Simulation summary

According to HSE03, zinc cobalt germanide (ZnCo₃Ge₂) (space group P6/mmm) has a magnetization M of 0.63 μB/atom.
According to SevenNet-0 (machine-learned potential), Sr2CaNi3Si6 (space group C2/m) has a lowest q = 0 optical phonon frequency ν_opt (minus sign if imaginary) of 42.30 1/cm.
At the r²SCAN level, barium nickel hafnium sulfide (BaNiHfS₃) (space group Cmcm) shows a Fermi-level DOS projected onto Ba 5d orbitals (per eV per Ba atom) of 0.044, a Fermi-level DOS projected onto Ni 3d orbitals (per eV per Ni atom) of 0.24, a Fermi-level DOS projected onto Hf 5d orbitals (per eV per Hf atom) of 0.12 and a Fermi-level DOS projected onto S 3p orbitals (per eV per S atom) of 0.035.
At the r²SCAN level, VMn3Ru4 (space group Pmmm) shows a D(EF) of 0.52 per eV per atom.
According to r2SCAN+rVV10, C₁₈H₂₆F₁₂HgN₂P₂S₂ (space group P1̄) has a calculated Eg^dir of 2.95 eV and a calculated fundamental gap including spin–orbit effects of 2.96 eV.
According to r²SCAN, neutral interstitial Hf (Hfᵢ) in HfIrGa₅ intermetallic (space group P4/mmm) (pure-element reservoirs, 28-atom supercell) has a formation energy of -0.02 eV.
According to r2SCAN + spin-orbit coupling, electron carriers in Ba₂MgBi₂ intermetallic (space group Cmc2₁) (remark: The undoped crystal's own electrons and holes change the coefficient by 10 μV/K or more up to 10¹⁸ per cm³ at 600 K and up to 10¹⁹ at 900 K, and the second set's often at heavier doping and lower temperature too. Those values hang on the gap, and on giving electrons and holes the same relaxation time. r2SCAN usually makes a gap too narrow. HSE06 gives these bands a gap of 0.47 eV) has a maximum S²σ/τ at 300 K of 4.5 ×10¹⁰ W/(m K² s), a maximum S²σ/τ at 600 K of 11 ×10¹⁰ W/(m K² s) and a maximum S²σ/τ at 900 K of 18 ×10¹⁰ W/(m K² s).
According to r²SCAN, FeNi₃ intermetallic (space group Imm2) has a Re(ε) at 633 nm of -9.4 and an absorptive part ε2 of the complex permittivity for 633 nm light of 26.
According to r²SCAN, interstitial Li in amorphous WO3 (mean over sites) (remark: the same calculation in HSE06 failed its lab check; a learned potential made the glass) has a transition level ε(1+/0) measured from the VBM of 2.55 eV.
At the r²SCAN level, WPt₉Al₂ intermetallic (space group P4/mmm) shows a plasma energy ħω_p of 2.65 eV, a √⟨v_F²⟩ of 2.84 ×10⁵ m/s, a product of resistivity and mean free path of 21.8 ×10⁻¹⁶ Ω m², a minimum plasma frequency of 1.86 eV, a maximum plasma frequency of 2.97 eV and a product of resistivity and electron mean free path along the most favourable axis of 17.1 ×10⁻¹⁶ Ω m².
According to r²SCAN, magnesium tantalate (MgTa₂O₆) (space group Pmn2₁) has a switching energy barrier ΔE (upper limit) of 86.5 meV atom⁻¹, a potential-well depth of the polar phase (upper limit) of 86.5 meV atom⁻¹, an upper bound on the ideal switching field of 121 MV/cm and a total-energy difference E(nonpolar reference) − E(polar) of 86.5 meV atom⁻¹.
According to r2SCAN+rVV10, gamma-gallium(II) selenide (space group R3m) has a Δa/a (%) per 1% ΔV/V of 0.14 and a % change in c per 1% change in cell volume of 0.73.
At the rev-vdW-DF2 level, In₅N₄P (space group R3m) shows a density of states within about 0.2 eV of the Fermi energy of 0.064 states/eV per atom.
According to r2SCAN + spin-orbit coupling, Y₃ONSe₂ (space group C2/m) has a r2SCAN gap with SOC of 2.47 eV.
According to r²SCAN, barium magnesium oxide (BaMgO₂) (space group P3₁21) (remark: signs depend on the cell's orientation) has a r11^el of -0.88 pm/V and a r41^el of 0.00 pm/V.
At the r2SCAN+U ΔSCF, scaled to measurement level, monoclinic yttrium(III) oxide shows an estimated lowest 4f→5d absorption energy of Ce³⁺ of 2.67 eV.
According to r²SCAN, Co₇Ni₂ intermetallic (space group P3̄1m) has a bulk modulus B0 of 217 GPa.
At the r2SCAN+rVV10 level, C₁₁H₁₁IN₄O (space group P1̄) shows a H–N nearest-neighbor distance of 1.01 Å, a C–H nearest-neighbor distance of 1.08 Å, a C–O nearest-neighbor distance of 1.22 Å, a C–N nearest-neighbor distance of 1.29 Å, a C–C nearest-neighbor distance of 1.38 Å and a N–N nearest-neighbor distance of 1.38 Å.
According to HSE06 + spin-orbit coupling, holes in HgCdTeSe (space group R3m) has a thermoelectric power (TEP) at 300 K with doping of 1e+18 per cubic centimetre of 286 μV/K, a thermoelectric power (TEP) at 300 K with doping of 1e+19 per cubic centimetre of 151 μV/K and a thermoelectric power (TEP) at 300 K with doping of 1e+20 per cubic centimetre of 66 μV/K.
According to HSEsol, Ta₅Fe intermetallic (space group P4/mmm) (biaxial ε∥ = -2.4%, (100) plane) has a V/N of 16.3 Å³/atom.
According to r²SCAN, Hf2ZrPd9 (space group P4/mmm) has a V/N of 15.8 Å³/atom.
At the r²SCAN level, Ni₂Cu₂Zn intermetallic (space group C2/m) (remark: metallic, and in good metals electrons carry most of the heat) shows a ratio of bulk modulus to shear modulus of 2.81, a compressional wave velocity of 5.36 km s⁻¹, a sound velocity vT (shear mode) of 2.63 km s⁻¹, a mean sound velocity vm of 2.96 km s⁻¹, a θD of 393 K and a minimum lattice contribution to the thermal conductivity of 1.2 W m⁻¹ K⁻¹.
According to HSE, the (112̄0) surface plane of yttrium iridium oxide (Y₆IrO₁₂) (space group R3̄) (Y termination above O, from the bulk band edges) has a surface EA of 2.77 eV.
According to r²SCAN, AgPbCuO4 (space group Imma) has a calculated Eg^dir of 0.48 eV and a calculated fundamental gap including spin–orbit effects of 0.16 eV.
According to HSE, barium tin oxide (Ba₆SnO₈) (space group Fm3̄m) has a V/N of 20.7 Å³/atom.
According to HSE, InScO3 (space group R32) (on the lattice of InGaO3) has a calculated band gap of 4.98 eV.
At the r2SCAN+rVV10 level, the (101) surface plane of lanthanum copper telluride (LaCuTe₂) (space group Pnma) shows a surface energy of 0.40 J m⁻².
At the r2SCAN+rVV10 level, SbTeCl (space group P3m1) shows a principal EFG component Vzz at the Cl site of 1.20 ×10²¹ V/m², an asymmetry parameter η of the Cl EFG tensor of 0.00, a Cl NQCC (absolute value) of 2.37 MHz and a max. NQR freq. (Cl) of 1.18 MHz.
At the r²SCAN level, BiGeSbO₆ (space group P312) (remark: signs depend on the cell's orientation) shows a r22^el of 0.13 pm/V and a r41^el of 0.00 pm/V.
According to HSE06+BSE, Rb2PdH6 (space group Fm-3m) has a photon energy of the first optically allowed exciton resonance of 3.837 eV and an index of refraction at 589 nm (excitons included) of 1.971.
At the r2SCAN+U level, copper vanadium oxide (Cu₇V₆O₁₉) (space group P1̄) shows an average electron effective mass of 17.00 m₀.
According to r2SCAN+rVV10, NaSrPS₄ (space group P2₁/m) has an energy above the convex hull of 11 meV atom⁻¹, a cohesive energy Ec of 3.99 eV atom⁻¹ and a theoretical density of 2.66 g/cm3.